Computed values

[hybrid DFT (HSE06)] O11Se2V2 [C2/c, no. 15], Li(i) defect: (+/0) level relative to the valence band maximum = 2.58 eV, (+/0) level's depth below the conduction band minimum = 1.15 eV
[hybrid DFT (HSE06)] glassy SiNO (atomic ratio Si:N:O = 40:40:20), Cl(N) defect, mean over sites (remark: this method failed its lab check in oxides; a learned potential made the glass; the carrier often lies away from the defect): (2+/+) level relative to the valence band maximum = 2.12 eV, (2+/+) level's depth below the conduction band minimum = 2.56 eV, (+/0) level relative to the valence band maximum = 1.77 eV, (+/0) level's depth below the conduction band minimum = 2.91 eV
[DD-RSH-CAM] Mo4O15Y2 [P2_1/c, no. 14], V(O) defect, site 4e at 0.28 0.65 0.08 (remark: further charges may be stable): (2+/+) level relative to the valence band maximum = 4.29 eV, (2+/+) level's depth below the conduction band minimum = 2.33 eV
[r2SCAN with HSE06 band edges] MoO7TeZn2 [P2_1, no. 4], Li(Zn) defect, site 2a at 0.02 0 0.26: (+/-) level relative to the valence band maximum = 1.22 eV, (+/-) level's depth below the conduction band minimum = 3.58 eV
[r2SCAN+rVV10 with HSE06 band edges] zirconium(IV) molybdate [C2/m, no. 12], Mo(i) defect (remark: further charges may be stable): (3+/2+) level relative to the valence band maximum = 2.89 eV, (3+/2+) level's depth below the conduction band minimum = 1.40 eV, (2+/+) level relative to the valence band maximum = 2.99 eV, (2+/+) level's depth below the conduction band minimum = 1.30 eV, (+/0) level relative to the valence band maximum = 4.02 eV, (+/0) level's depth below the conduction band minimum = 0.27 eV
[DD-RSH-CAM] Ba2Mg(BO3)2 [R-3m], Mg vacancy: (2+/0) level relative to the valence band maximum = 1.10 eV, (2+/0) level's depth below the conduction band minimum = 7.36 eV, (0/-) level relative to the valence band maximum = 1.88 eV, (0/-) level's depth below the conduction band minimum = 6.59 eV, (-/2-) level relative to the valence band maximum = 2.13 eV, (-/2-) level's depth below the conduction band minimum = 6.34 eV
[hybrid DFT (HSE06)] Mg2SeTe [I-42d, no. 122], Se(i) defect: (+/0) level relative to the valence band maximum = 0.56 eV, (+/0) level's depth below the conduction band minimum = 2.71 eV, (0/2-) level relative to the valence band maximum = 2.63 eV, (0/2-) level's depth below the conduction band minimum = 0.64 eV
[DFT (r2SCAN)] hafnon (hafnium(IV) silicate), V(O)–Y(Hf) complex: (+/-) level relative to the valence band maximum = 2.76 eV, (-/2-) level relative to the valence band maximum = 5.99 eV, (2-/3-) level relative to the valence band maximum = 6.28 eV
[r2SCAN with HSE06 band edges] double perovskite Ba2NbO6Tm, H(i) defect (remark: 4f levels left out): (+/-) level relative to the valence band maximum = 3.87 eV
[hybrid DFT (HSE06)] DyNbO4 [I41/a], Dy on Nb's site (remark: 4f levels left out): (3+/2+) level relative to the valence band maximum = 0.30 eV, (3+/2+) level's depth below the conduction band minimum = 5.16 eV, (2+/2-) level relative to the valence band maximum = 1.25 eV, (2+/2-) level's depth below the conduction band minimum = 4.21 eV
[hybrid DFT (HSE06)] X1-lanthanum monosilicate, La(i) defect: (3+/2+) level relative to the valence band maximum = 4.48 eV, (3+/2+) level's depth below the conduction band minimum = 1.75 eV, (2+/+) level relative to the valence band maximum = 4.70 eV, (2+/+) level's depth below the conduction band minimum = 1.54 eV, (+/0) level relative to the valence band maximum = 5.27 eV, (+/0) level's depth below the conduction band minimum = 0.97 eV
[PBE0] m-hafnium dioxide, V(Hf)–Ti(Hf) complex (remark: Ti_Hf–v_Hf(-4) may not be converged; some electrons of Ti_Hf–v_Hf(-5) may be the host's own; Ti_Hf–v_Hf(-5) may not be converged; Ti_Hf–v_Hf can rearrange into a lower defect): (4-/5-) level relative to the valence band maximum = 5.37 eV
[DD-RSH-CAM] tetragonal barium titanium oxide [P4mm, no. 99], Nb(Ti) defect (remark: further charges may be stable; By its imaginary polar vibration the perfect crystal would distort at 0 K, and these numbers are for the undistorted form): (+/0) level relative to the valence band maximum = 3.87 eV, (+/0) level's depth below the conduction band minimum = 0.47 eV
[r2SCAN+rVV10 with HSE06 band edges] platinum triiodide [C2/c, no. 15], O(I) defect, site 8f at 0.14 0.1 0.12: (0/-) level relative to the valence band maximum = 0.67 eV, (0/-) level's depth below the conduction band minimum = 0.33 eV
[hybrid DFT (HSE06)] glassy LaO (atomic ratio La:O = 40:60), Ni(La) defect, mean over sites (remark: this method failed its lab check; a learned potential made the glass): (+/0) level relative to the valence band maximum = 0.95 eV, (+/0) level's depth below the conduction band minimum = 3.80 eV, (0/-) level relative to the valence band maximum = 1.48 eV, (0/-) level's depth below the conduction band minimum = 3.26 eV, (-/2-) level relative to the valence band maximum = 3.39 eV, (-/2-) level's depth below the conduction band minimum = 1.36 eV
[hybrid DFT (HSE06)] alpha-quartz silicon(IV) oxide, F(O)–As(Si) complex: (2+/0) level relative to the valence band maximum = 1.78 eV, (2+/0) level's depth below the conduction band minimum = 6.00 eV, (0/2-) level relative to the valence band maximum = 6.97 eV, (0/2-) level's depth below the conduction band minimum = 0.82 eV
[DD-RSH-CAM] GaS5ScSr2 [Cmc2_1, no. 36], V(Sr) defect, site 4a at 0 0.12 0: (2+/0) level relative to the valence band maximum = 1.08 eV, (2+/0) level's depth below the conduction band minimum = 2.48 eV, (0/2-) level relative to the valence band maximum = 1.42 eV, (0/2-) level's depth below the conduction band minimum = 2.14 eV
[hybrid DFT (HSE06)] Ag2AsCuO4 [P1, no. 1], V(Cu) defect: (0/-) level relative to the valence band maximum = 0.57 eV, (0/-) level's depth below the conduction band minimum = 0.53 eV
[DFT (r2SCAN)] beta-trisilicon tetranitride [P6_3/m, no. 176], Mg(Si)–Ge(Si) complex (remark: Ge_Si–Mg_Si(-2) is lower with its parts further apart; Ge_Si–Mg_Si(-4) has rearranged away from the named sites; some electrons of Ge_Si–Mg_Si(-4) may be the host's own; Ge_Si–Mg_Si(-4) may not be converged): (2-/4-) level relative to the valence band maximum = 4.64 eV
[DD-RSH-CAM] AlN [P42/mnm], N vacancy: (3+/2+) level relative to the valence band maximum = 1.17 eV, (3+/2+) level's depth below the conduction band minimum = 4.96 eV, (2+/+) level relative to the valence band maximum = 1.46 eV, (2+/+) level's depth below the conduction band minimum = 4.67 eV, (+/0) level relative to the valence band maximum = 4.79 eV, (+/0) level's depth below the conduction band minimum = 1.34 eV
[r2SCAN with HSE06 band edges] Ga3Al2P3S3 [Pmm2], Cr on Ga's site, site 2h at 0.5 0.17 0.49: (+/0) level relative to the valence band maximum = 0.42 eV, (+/0) level's depth below the conduction band minimum = 2.25 eV, (0/-) level relative to the valence band maximum = 1.48 eV, (0/-) level's depth below the conduction band minimum = 1.19 eV, (-/2-) level relative to the valence band maximum = 2.30 eV, (-/2-) level's depth below the conduction band minimum = 0.37 eV
[hybrid DFT (HSE06)] B-tantalum(V) oxide, Fe(Ta) defect (remark: further charges may be stable): (+/-) level relative to the valence band maximum = 0.88 eV, (-/2-) level relative to the valence band maximum = 0.90 eV, (-/2-) level's depth below the conduction band minimum = 3.80 eV, (2-/3-) level relative to the valence band maximum = 3.67 eV, (2-/3-) level's depth below the conduction band minimum = 1.03 eV
[hybrid DFT (HSE06)] MgNb2O6 [Pbcn], Mg vacancy (remark: further charges may be stable): (3+/2+) level relative to the valence band maximum = 0.96 eV, (3+/2+) level's depth below the conduction band minimum = 4.35 eV, (2+/+) level relative to the valence band maximum = 1.17 eV, (2+/+) level's depth below the conduction band minimum = 4.13 eV
[DFT (r2SCAN)] C-type yttrium(III) oxide, V(O)–F(O) complex (remark: at or just beyond a band edge in HSE06): (2-/3-) level relative to the valence band maximum = 4.96 eV
[r2SCAN with HSE06 band edges] 4H-carborundum, Co(Si) defect, site 2b at 1/3 2/3 0.25: (+/0) level relative to the valence band maximum = 1.32 eV, (+/0) level's depth below the conduction band minimum = 1.82 eV, (0/-) level relative to the valence band maximum = 1.73 eV, (0/-) level's depth below the conduction band minimum = 1.42 eV, (-/2-) level relative to the valence band maximum = 2.22 eV, (-/2-) level's depth below the conduction band minimum = 0.92 eV
[hybrid DFT (HSE06)] N3VZn2 [Cmc2_1, no. 36], Zn(V) defect: (3+/2+) level relative to the valence band maximum = 0.50 eV, (3+/2+) level's depth below the conduction band minimum = 1.85 eV, (2+/+) level relative to the valence band maximum = 1.14 eV, (2+/+) level's depth below the conduction band minimum = 1.20 eV, (2-/3-) level relative to the valence band maximum = 1.89 eV, (2-/3-) level's depth below the conduction band minimum = 0.45 eV
[r2SCAN+rVV10 with HSE06 band edges] CuPSe5Ti [P-1, no. 2], Cu(i) defect: (+/0) level relative to the valence band maximum = 0.53 eV, (+/0) level's depth below the conduction band minimum = 0.41 eV
[hybrid DFT (HSE06)] K3O3SV [P2_1/m, no. 11], N(O) defect, site 2e at 0.69 0.25 0.52: (0/-) level relative to the valence band maximum = 1.76 eV, (0/-) level's depth below the conduction band minimum = 2.58 eV
[DD-RSH-CAM] AgCuHgS4Si [I-4, no. 82], Al(Si) defect: (0/-) level relative to the valence band maximum = 0.90 eV, (0/-) level's depth below the conduction band minimum = 1.00 eV
[r2SCAN with HSE06 band edges] Cu2MgSiSe4 [Pmn21], Mg on Si's site: (0/-) level relative to the valence band maximum = 0.10 eV, (0/-) level's depth below the conduction band minimum = 2.00 eV, (-/2-) level relative to the valence band maximum = 0.47 eV, (-/2-) level's depth below the conduction band minimum = 1.63 eV
[hybrid DFT (HSE06)] amorphous La2Hf2O7, interstitial Ag, mean over sites (remark: this method failed its lab check; a learned potential made the glass): (0/-) level relative to the valence band maximum = 3.55 eV, (0/-) level's depth below the conduction band minimum = 1.78 eV, (+/-) level relative to the valence band maximum = 3.86 eV, (+/-) level's depth below the conduction band minimum = 1.47 eV
[r2SCAN with HSE06 band edges] bodieite (Bi2O10STe2), Cl(O) defect, site 8f at 0.2 0.27 0.62 (remark: further charges may be stable): (+/0) level relative to the valence band maximum = 3.06 eV, (+/0) level's depth below the conduction band minimum = 1.88 eV, (0/-) level relative to the valence band maximum = 3.40 eV, (0/-) level's depth below the conduction band minimum = 1.54 eV